MnAuSe4 (space group P2/m), spins parallel by PBEsol → net magnetization 0.3 μ_B/atom
Y2Ru3Ga4 (space group Fmmm) by r²SCAN → net magnetization 0.0 μ_B/atom